{"formula": "FeRe2Mo4Ta3(112) surface", "sg": "P4/mmm", "xc": "r²SCAN", "electron work function [eV]": 4.21}
{"formula": "ZnBeS2", "sg": "Pna21", "xc": "LDA", "electron band mass [mₑ]": 0.28}
{"formula": "Be4PoTe3", "sg": "P-43m", "xc": "HSE", "theoretical smallest direct gap [eV]": 2.22}
{"formula": "Ni2VP3", "sg": "Pmc21", "xc": "r2SCAN, from the optical spectrum", "intraband plasma frequency [eV]": 3.04}